First-principles data

When MnAl2TiO6 (space group R3) is calculated with r²SCAN+U, the total spin moment per formula unit is 0.00 μB.